First-principles data

crystal; space group; case; functional; remark; result; lab value
AgGa2PTe2; No. 119; -; PBEsol; -; "shear modulus (Hill average) 21.30 GPa; Young's modulus (Hill average) 56.92 GPa; elastic constant C11 90.77 GPa; elastic constant C12 32.39 GPa; elastic constant C13 47.20 GPa; elastic constant C33 85.93 GPa"; -
copper scandium indium nitride CuSc2InN; No. 123; -; MACE-MPA-0 (machine-learned potential); -; "shear modulus (Hill average) 58.30 GPa; Young's modulus (Hill average) 141.9 GPa; elastic constant C11 163.0 GPa; elastic constant C12 48.62 GPa; elastic constant C13 59.70 GPa; elastic constant C33 103.2 GPa"; -
NbVRu4Zn2; P4/mmm; 1 + 1 superlattice; PET-MAD-S 1.6 (machine-learned potential); -; "shear modulus (Hill average) 83.15 GPa; Young's modulus (Hill average) 218.8 GPa; elastic constant C11 336.5 GPa; elastic constant C12 161.3 GPa; elastic constant C13 119.8 GPa; elastic constant C33 311.6 GPa"; -
CdRh2Zn; Fm-3m; -; PET-OMAD-S (machine-learned potential); -; "shear modulus (Hill average) 54.69 GPa; Young's modulus (Hill average) 148.2 GPa; elastic constant C11 207.2 GPa; elastic constant C12 152.5 GPa; elastic constant C44 86.70 GPa; Poisson's ratio (Hill average) 0.355"; -
La-Y compound LaY4; No. 87; -; PET-OMat-S (machine-learned potential); -; "shear modulus (Hill average) 15.73 GPa; Young's modulus (Hill average) 40.79 GPa; energy relative to the R-3m structure 8.71 meV/atom; Poisson's ratio (Hill average) 0.297; longitudinal speed of sound in a polycrystal 3.332 km/s; transverse speed of sound in a polycrystal 1.790 km/s"; -
Au5InSb; P4/mmm; -; PET-OMat-S (machine-learned potential); -; "shear modulus (Hill average) 7.21 GPa; Young's modulus (Hill average) 21.07 GPa; elastic constant C11 101.4 GPa; elastic constant C12 85.48 GPa; elastic constant C13 75.87 GPa; elastic constant C33 116.7 GPa"; -
Ta-Ru compound TaRu4; No. 87; -; MACE-MPA-0 (machine-learned potential); -; "shear modulus (Hill average) 116.7 GPa; Young's modulus (Hill average) 305.1 GPa; elastic constant C11 402.0 GPa; elastic constant C12 202.7 GPa; elastic constant C13 198.1 GPa; elastic constant C33 374.5 GPa"; -
Pb3SSe2; No. 164; -; PBEsol; -; "shear modulus (Hill average) 31.18 GPa; Young's modulus (Hill average) 78.88 GPa; elastic constant C11 95.74 GPa; elastic constant C12 28.53 GPa; elastic constant C13 43.71 GPa; elastic constant C33 79.91 GPa"; -
Mg-La-Pd-Al compound MgLaPd2Al; No. 119; -; MACE-MPA-0 (machine-learned potential); -; "shear modulus (Hill average) 20.18 GPa; Young's modulus (Hill average) 55.32 GPa; elastic constant C11 89.49 GPa; elastic constant C12 59.40 GPa; elastic constant C13 62.44 GPa; elastic constant C33 96.94 GPa"; -
TaRuCoMg; F-43m; -; PET-OMat-S (machine-learned potential); -; "shear modulus (Hill average) 96.23 GPa; Young's modulus (Hill average) 246.2 GPa; elastic constant C11 313.5 GPa; elastic constant C12 121.8 GPa; elastic constant C44 96.48 GPa; Poisson's ratio (Hill average) 0.279"; -
Mg3In2Se6; R3; -; PBEsol; -; "shear modulus (Hill average) 13.48 GPa; Young's modulus (Hill average) 35.19 GPa; elastic constant C11 45.64 GPa; elastic constant C12 22.26 GPa; elastic constant C13 19.07 GPa; elastic constant C33 60.35 GPa"; -
tungsten tantalum vanadium carbide WTa2VC3; No. 160; -; SevenNet-0 (machine-learned potential); -; "shear modulus (Hill average) 71.94 GPa; Young's modulus (Hill average) 194.3 GPa; elastic constant C11 320.9 GPa; elastic constant C12 182.5 GPa; elastic constant C13 174.1 GPa; elastic constant C33 260.9 GPa"; -
Ta-W-Ti compound Ta2WTi2; No. 107; -; PET-OMat-S (machine-learned potential); -; "shear modulus (Hill average) 24.12 GPa; Young's modulus (Hill average) 68.75 GPa; elastic constant C11 194.8 GPa; elastic constant C12 140.6 GPa; elastic constant C13 133.1 GPa; elastic constant C33 176.2 GPa"; -
strontium zinc indium silicide SrZn2InSi; No. 107; -; PET-OMat-S (machine-learned potential); -; "shear modulus (Hill average) 30.77 GPa; Young's modulus (Hill average) 76.61 GPa; elastic constant C11 88.99 GPa; elastic constant C12 22.20 GPa; elastic constant C13 34.64 GPa; elastic constant C33 90.54 GPa"; -
tellurium disulfide; No. 5; -; r2SCAN+D3(BJ); -; "shear modulus (Hill average) 10.43 GPa; Young's modulus (Hill average) 26.12 GPa; Poisson's ratio (Hill average) 0.253; longitudinal speed of sound in a polycrystal 2.839 km/s; transverse speed of sound in a polycrystal 1.634 km/s; elastic Debye temperature 179.7 K"; -
cesium hexafluorouranate(V); No. 148; -; SOGGA; -; "shear modulus (Hill average) 6.21 GPa; Young's modulus (Hill average) 15.62 GPa; elastic constant C11 26.14 GPa; elastic constant C12 6.83 GPa; elastic constant C13 2.20 GPa; elastic constant C33 22.97 GPa"; -
Sc4RuCuAgGa; R3m; 1 + 1 superlattice; SevenNet-0 (machine-learned potential); -; "shear modulus (Hill average) 19.73 GPa; Young's modulus (Hill average) 55.14 GPa; highest zone-centre vibration of the computed cell 206.1 cm⁻¹; Poisson's ratio (Hill average) 0.397; longitudinal speed of sound in a polycrystal 4.424 km/s; transverse speed of sound in a polycrystal 1.826 km/s"; -
Sc2InAl2N5; C2/m; -; PET-OMat-S (machine-learned potential); -; "shear modulus (Hill average) 128.2 GPa; Young's modulus (Hill average) 313.1 GPa; Poisson's ratio (Hill average) 0.221; longitudinal speed of sound in a polycrystal 8.361 km/s; transverse speed of sound in a polycrystal 5.002 km/s; elastic Debye temperature 748.8 K"; -
W-Pd compound WPd3; No. 223; -; EAM (force field); -; "shear modulus (Hill average) 36.58 GPa; Young's modulus (Hill average) 103.3 GPa; elastic constant C11 318.9 GPa; elastic constant C12 132.6 GPa; elastic constant C44 17.22 GPa; Poisson's ratio (Hill average) 0.412"; -
iron titanium silicide FeTi2Si2; No. 12; -; PET-OMat-S (machine-learned potential); -; "shear modulus (Hill average) 88.76 GPa; Young's modulus (Hill average) 224.9 GPa; Poisson's ratio (Hill average) 0.267; longitudinal speed of sound in a polycrystal 7.532 km/s; transverse speed of sound in a polycrystal 4.249 km/s; elastic Debye temperature 583.4 K"; -
Co-Ni-Cu compound CoNi2Cu2; No. 164; -; EAM (force field); -; "shear modulus (Hill average) 65.01 GPa; Young's modulus (Hill average) 170.1 GPa; elastic constant C11 258.2 GPa; elastic constant C12 116.7 GPa; elastic constant C13 75.49 GPa; elastic constant C33 276.7 GPa"; -
Ag-Cu compound Ag3Cu5; No. 8; -; EAM (force field); -; "shear modulus (Hill average) 28.22 GPa; Young's modulus (Hill average) 78.16 GPa; Poisson's ratio (Hill average) 0.385; longitudinal speed of sound in a polycrystal 4.019 km/s; transverse speed of sound in a polycrystal 1.739 km/s; elastic Debye temperature 241.2 K"; -
Mg2GeO4; Cmc21; -; MACE-MPA-0+D3(BJ) (machine-learned potential); -; "shear modulus (Hill average) 76.52 GPa; Young's modulus (Hill average) 197.8 GPa; Poisson's ratio (Hill average) 0.292; longitudinal speed of sound in a polycrystal 7.495 km/s; transverse speed of sound in a polycrystal 4.062 km/s; elastic Debye temperature 637.7 K"; "Mg2GeO4 (olivine structure, Pnma): longitudinal speed of sound 7.4 km/s (polycrystal, bulk density 4.028 g/cm3), transverse speed of sound 4.16 km/s (polycrystal, bulk density 4.038 g/cm3); Mg2GeO4 (spinel, Fd-3m): shear modulus 110 GPa (single crystal, 298 K)"
silver yttrium bismuth telluride Ag2YBiTe4; No. 10; -; PET-OMat-S (machine-learned potential); -; "shear modulus (Hill average) 14.82 GPa; Young's modulus (Hill average) 40.19 GPa; Poisson's ratio (Hill average) 0.356; longitudinal speed of sound in a polycrystal 3.045 km/s; transverse speed of sound in a polycrystal 1.439 km/s; elastic Debye temperature 155.7 K"; -
hafnium gallium carbide Hf6Ga2C; No. 123; at the lattice parameters of Ti6Ga2C; PET-OMat-S (machine-learned potential); -; "shear modulus (Hill average) 110.2 GPa; Young's modulus (Hill average) 290.0 GPa; elastic constant C11 445.2 GPa; elastic constant C12 183.2 GPa; elastic constant C13 196.2 GPa; elastic constant C33 337.9 GPa"; -
Ta-Mo compound Ta2Mo3; No. 123; -; MACE-MPA-0 (machine-learned potential); -; "shear modulus (Hill average) 90.27 GPa; Young's modulus (Hill average) 245.0 GPa; elastic constant C11 488.9 GPa; elastic constant C12 181.0 GPa; elastic constant C13 183.0 GPa; elastic constant C33 495.2 GPa"; -
potassium sodium gold arsenide KNa2Au3As2; No. 166; -; PBEsol; -; "shear modulus (Hill average) 15.46 GPa; Young's modulus (Hill average) 40.40 GPa; elastic constant C11 54.42 GPa; elastic constant C12 25.68 GPa; elastic constant C13 22.86 GPa; elastic constant C33 61.67 GPa"; -
strontium zinc oxide; No. 63; -; rigid-ion Morse (force field); doubtful: the cell is unstable against strain in DFT; "shear modulus (Hill average) 30.76 GPa; Young's modulus (Hill average) 83.51 GPa; Poisson's ratio (Hill average) 0.357; longitudinal speed of sound in a polycrystal 5.015 km/s; transverse speed of sound in a polycrystal 2.364 km/s; elastic Debye temperature 329.0 K"; -
Pd-Ni compound Pd3Ni4; No. 160; -; MEAM (force field); -; "shear modulus (Hill average) 66.52 GPa; Young's modulus (Hill average) 178.5 GPa; elastic constant C11 305.3 GPa; elastic constant C12 147.9 GPa; elastic constant C13 121.1 GPa; elastic constant C33 300.3 GPa"; -
titanium tungsten carbide TiWC; No. 31; -; PET-OMAD-S (machine-learned potential); -; "shear modulus (Hill average) 117.5 GPa; Young's modulus (Hill average) 303.0 GPa; Poisson's ratio (Hill average) 0.290; longitudinal speed of sound in a polycrystal 6.015 km/s; transverse speed of sound in a polycrystal 3.273 km/s; elastic Debye temperature 470.9 K"; -
BeHg3S2Te2; No. 160; -; MACE-MPA-0 (machine-learned potential); -; "shear modulus (Hill average) 14.29 GPa; Young's modulus (Hill average) 38.85 GPa; elastic constant C11 63.23 GPa; elastic constant C12 32.46 GPa; elastic constant C13 33.19 GPa; elastic constant C33 96.32 GPa"; -
Hf-W-Ga compound HfWGa4; No. 216; -; PET-OMat-S (machine-learned potential); -; "shear modulus (Hill average) 4.25 GPa; Young's modulus (Hill average) 12.59 GPa; elastic constant C11 135.7 GPa; elastic constant C12 111.2 GPa; elastic constant C44 1.70 GPa; Poisson's ratio (Hill average) 0.482"; -